Calculated properties

| Crystal | Symmetry | System | observed | Method | Result |
|---|---|---|---|---|---|
| AlRuY | Pnma | - | - | DFT (r2SCAN) | ΔE_hull 9 meV/atom; cohesive energy of the solid 5.26 eV atom⁻¹; N(E_F) 0.64 per eV per atom; Sommerfeld parameter γ from the bare DOS at E_F 4.50 mJ/(mol K²); density 6.35 g/cm3 |
| ordered Sc0.5In0.5N | I4_1/amd | - | - | DFT-PBEsol | molar heat capacity at constant pressure and 300 K 41.16 J/(mol K); S(298.15 K) 41.06 J/(mol K); n_avg (long-wavelength limit, mean over directions) 3.089 |
| rocksalt lanthanum monoselenide (LaSe) | - | - | heat capacity 11.757 cal/(mol K) (298 K), standard entropy 19.4 cal/(mol K) (298 K) | DFT-PBEsol | average linear thermal expansion coefficient at 300 K 10.33 10⁻⁶/K; Grüneisen constant γ at 300 K 1.620; molar heat capacity at constant pressure and 300 K 49.78 J/(mol K); S(298.15 K) 80.22 J/(mol K) |
| ZrSc5 | Cm | - | - | DFT (r2SCAN) | ΔE_hull 9 meV/atom; cohesive energy of the solid 4.30 eV atom⁻¹; N(E_F) 0.90 per eV per atom; Sommerfeld parameter γ from the bare DOS at E_F 12.66 mJ/(mol K²); density 3.56 g/cm3 |
| WCrNi14 | P4/mmm | - | - | DFT (r2SCAN) | ΔE_hull 36 meV/atom; cohesive energy of the solid 4.77 eV atom⁻¹; N(E_F) 1.15 per eV per atom; Sommerfeld parameter γ from the bare DOS at E_F 43.2 mJ/(mol K²); density 10.05 g/cm3; ΔE_f with SOC 0.018 eV atom⁻¹ |
| PtCo5Hf6 | Cmmm | - | - | DFT (r2SCAN) | ΔE_hull 40 meV/atom; cohesive energy of the solid 6.13 eV atom⁻¹; N(E_F) 0.49 per eV per atom; Sommerfeld parameter γ from the bare DOS at E_F 13.9 mJ/(mol K²); density 13.18 g/cm3; ΔE_f with SOC -0.517 eV atom⁻¹ |
| InCdHgAgS4 | I-4 | - | - | r2SCAN+rVV10, harmonic | r2SCAN ratio of the top to the bottom of the first phonon gap (1 if gapless) 1.5; E_ZPE (r2SCAN) 31.2 meV/atom; r2SCAN vibrational entropy at 298 K 313.6 J/(mol K) |
| VTaC2 | Pmmn | - | - | DFT-PBEsol | lowest ω_opt(Γ) (< 0 if imaginary) 123.2 cm^-1; average linear thermal expansion coefficient at 300 K 6.283 10⁻⁶/K; Grüneisen constant γ at 300 K 2.012; molar heat capacity at constant pressure and 300 K 73.84 J/(mol K); S(298.15 K) 72.96 J/(mol K) |
| Ti2AgIn3 | P4/mmm | - | - | DFT (r2SCAN) | ΔE_hull 43 meV/atom; cohesive energy of the solid 3.41 eV atom⁻¹; N(E_F) 0.54 per eV per atom; Sommerfeld parameter γ from the bare DOS at E_F 7.62 mJ/(mol K²); density 7.87 g/cm3 |
| CaRu2P2 | I4/mmm | - | - | DFT (r2SCAN) | 50 K vibrational entropy 7.5 J/(mol K); 100 K vibrational entropy 32.0 J/(mol K); 200 K vibrational entropy 85.0 J/(mol K); 298 K vibrational entropy 126.5 J/(mol K); 600 K vibrational entropy 208.0 J/(mol K); 1000 K vibrational entropy 270.0 J/(mol K) |
| anatase titanium(IV) oxide (TiO2) | - | - | standard entropy 50 J/(mol K) (anatase, 298.15 K) | DFT (r2SCAN) | 50 K vibrational entropy 1.8 J/(mol K); 100 K vibrational entropy 9.9 J/(mol K); 200 K vibrational entropy 31.2 J/(mol K); 298 K vibrational entropy 50.7 J/(mol K); 600 K vibrational entropy 94.8 J/(mol K); 1000 K vibrational entropy 130.8 J/(mol K) |
| AuFeSb4 | P2/m | (001)-plane biaxial strain: +3% | - | PBEsol+DMFT | γ_el 13.368 mJ/(mol K²) |
| Mg3Fe2O7 | Cmc21 | - | - | r2SCAN+U | constant-volume heat capacity at 50 K 17 J/(mol K); constant-volume heat capacity at 100 K 70 J/(mol K); constant-volume heat capacity at 200 K 172 J/(mol K); constant-volume heat capacity at 298 K 226 J/(mol K); constant-volume heat capacity at 600 K 277 J/(mol K); constant-volume heat capacity at 1000 K 292 J/(mol K) |
| Ag5Ga2Sn | Immm | - | - | DFT (r2SCAN) | ΔE_hull 82 meV/atom; cohesive energy of the solid 2.84 eV atom⁻¹; N(E_F) 0.31 per eV per atom; Sommerfeld parameter γ from the bare DOS at E_F 5.92 mJ/(mol K²); density 9.04 g/cm3; ΔE_f with SOC 0.071 eV atom⁻¹ |
| PdNi3TiZrHfAs4 | Pm | - | - | DFT (r2SCAN) | ΔE_hull 32 meV/atom; cohesive energy of the solid 5.01 eV atom⁻¹; N(E_F) 0.14 per eV per atom; Sommerfeld parameter γ from the bare DOS at E_F 3.6 mJ/(mol K²); density 8.50 g/cm3; ΔE_f with SOC -0.802 eV atom⁻¹ |
| InNiTb | P-62m | - | - | DFT (r2SCAN) | 50 K vibrational entropy 17.4 J/(mol K); 100 K vibrational entropy 50.4 J/(mol K); 200 K vibrational entropy 96.0 J/(mol K); 298 K vibrational entropy 124.5 J/(mol K); 600 K vibrational entropy 176.1 J/(mol K); 1000 K vibrational entropy 214.2 J/(mol K) |